First-principles data

When C10H24CdCl2N4S2 (space group P-1) is calculated with r²SCAN+rVV10, the Cl-site Vzz is 5.73 ×10²¹ V/m², the electric field gradient asymmetry η at the chlorine nucleus is 0.42, the Cl quadrupolar coupling constant CQ (absolute value) is 11.3 MHz and the highest NQR transition frequency for Cl is 5.82 MHz.
We ran r²SCAN+U on MnInCr2O6 (space group P1) and found that its Mn-site Vzz is -6.13 ×10²¹ V/m², its electric field gradient asymmetry η at the manganese nucleus is 0.28, its Mn quadrupolar coupling constant CQ (absolute value) is 48.9 MHz, its highest NQR transition frequency for Mn is 14.5 MHz, its In-site Vzz is 8.31 ×10²¹ V/m² and its electric field gradient asymmetry η at the indium nucleus is 0.94.
We ran r²SCAN+U on Li2Cr5(PO4)4 (space group P-1) and found that its Li-site Vzz is 0.27 ×10²¹ V/m², its electric field gradient asymmetry η at the lithium nucleus is 0.28, its Li quadrupolar coupling constant CQ (absolute value) is 0.257 MHz and its highest NQR transition frequency for Li is 0.130 MHz.
We ran r2SCAN meta-GGA on ordered PdGa0.75Al0.25 (space group R3) and found that its Ga-site Vzz is -5.60 ×10²¹ V/m², its electric field gradient asymmetry η at the gallium nucleus is 0.18, its Ga quadrupolar coupling constant CQ (absolute value) is 23.1 MHz, its highest NQR transition frequency for Ga is 11.6 MHz, its Al-site Vzz is -1.97 ×10²¹ V/m² and its electric field gradient asymmetry η at the aluminum nucleus is 0.00.
We ran r2SCAN meta-GGA on Sr6CaH12 (space group R-3) and found that its Sr-site Vzz is -3.29 ×10²¹ V/m², its electric field gradient asymmetry η at the strontium nucleus is 0.91, its Sr quadrupolar coupling constant CQ (absolute value) is 24.3 MHz, its highest NQR transition frequency for Sr is 3.76 MHz, its Ca-site Vzz is 3.16 ×10²¹ V/m² and its electric field gradient asymmetry η at the calcium nucleus is 0.00.
When SmPaSe4 (space group C2/m) is calculated with r²SCAN+rVV10, the Pa-site Vzz is 20.8 ×10²¹ V/m² and the electric field gradient asymmetry η at the protactinium nucleus is 0.29.
When Nb2BP (space group P6_3/mmc) is calculated with r2SCAN meta-GGA, the Nb-site Vzz is -2.35 ×10²¹ V/m², the electric field gradient asymmetry η at the niobium nucleus is 0.00, the Nb quadrupolar coupling constant CQ (absolute value) is 18.2 MHz, the highest NQR transition frequency for Nb is 3.04 MHz, the B-site Vzz is 0.12 ×10²¹ V/m² and the electric field gradient asymmetry η at the boron nucleus is 0.00.
We ran r2SCAN meta-GGA on Mn2FeS4 (space group Imma) and found that its Fe-site Vzz is -2.65 ×10²¹ V/m² and its electric field gradient asymmetry η at the iron nucleus is 0.33.
We ran r2SCAN meta-GGA on Sr2AlRuO6 (space group R-3m) and found that its Ru-site Vzz is 0.121 ×10²¹ V/m², its electric field gradient asymmetry η at the ruthenium nucleus is 0.00, its Ru quadrupolar coupling constant CQ (absolute value) is 1.35 MHz and its highest NQR transition frequency for Ru is 0.404 MHz.
When LaYAuSi3 (space group Fmmm) is calculated with r2SCAN meta-GGA, the La-site Vzz is -3.24 ×10²¹ V/m², the electric field gradient asymmetry η at the lanthanum nucleus is 0.96, the La quadrupolar coupling constant CQ (absolute value) is 16.1 MHz, the highest NQR transition frequency for La is 3.12 MHz, the Y-site Vzz is -3.23 ×10²¹ V/m² and the electric field gradient asymmetry η at the yttrium nucleus is 0.37.
When rubidium thiocyanate (RbSCN) (space group Pnma) is calculated with r²SCAN+rVV10, the Rb-site Vzz is 3.44 ×10²¹ V/m², the electric field gradient asymmetry η at the rubidium nucleus is 0.31, the Rb quadrupolar coupling constant CQ (absolute value) is 11.1 MHz, the highest NQR transition frequency for Rb is 5.64 MHz, the C-site Vzz is -3.47 ×10²¹ V/m² and the electric field gradient asymmetry η at the carbon nucleus is 0.01.
We ran r²SCAN+rVV10 on Lu2CBr2 (space group P-3m1) and found that its Lu-site Vzz is 2.89 ×10²¹ V/m², its electric field gradient asymmetry η at the lutetium nucleus is 0.00, its Lu quadrupolar coupling constant CQ (absolute value) is 244 MHz, its highest NQR transition frequency for Lu is 52.2 MHz, its C-site Vzz is 0.118 ×10²¹ V/m² and its electric field gradient asymmetry η at the carbon nucleus is 0.00.
We ran r2SCAN meta-GGA on Ta2Mn3Ir (space group R-3m) and found that its Ta-site Vzz is -7.14 ×10²¹ V/m², its electric field gradient asymmetry η at the tantalum nucleus is 0.58, its Ta quadrupolar coupling constant CQ (absolute value) is 547 MHz, its highest NQR transition frequency for Ta is 113 MHz and its Mn-site Vzz is -3.25 ×10²¹ V/m².
We ran r2SCAN meta-GGA on Y3CoSi3 (space group C2/m) and found that its Co-site Vzz is -4.99 ×10²¹ V/m², its electric field gradient asymmetry η at the cobalt nucleus is 0.83, its Co quadrupolar coupling constant CQ (absolute value) is 50.7 MHz and its highest NQR transition frequency for Co is 10.1 MHz.
We ran r2SCAN meta-GGA on Rb2Na2SiO4 (space group Pbca) and found that its Si-site Vzz is -0.45 ×10²¹ V/m² and its electric field gradient asymmetry η at the silicon nucleus is 0.95.
We ran r²SCAN+rVV10 on InCr2V2Te8 (space group Imm2) and found that its In-site Vzz is -0.91 ×10²¹ V/m², its electric field gradient asymmetry η at the indium nucleus is 0.05, its In quadrupolar coupling constant CQ (absolute value) is 16.9 MHz, its highest NQR transition frequency for In is 2.82 MHz, its Cr-site Vzz is 1.19 ×10²¹ V/m² and its electric field gradient asymmetry η at the chromium nucleus is 0.40.